Calculated properties

According to r2SCAN, the (100) surface of Sr5Nb5O17 in Pnnm (ending in O (out of 5 O) over 4 O (out of 5 O) and O) has a work function Φ of 3.4 eV. According to r2SCAN+rVV10, the cesium chloride (110) [Pm3̄m]/Ca₃SnO(110) [Pm3̄m] interface has a work of separation (WoS) of 0.379 J m⁻², a shortest interatomic distance across the interface of 2.79 Å and a potential step due to the interface dipole of -1.20 eV.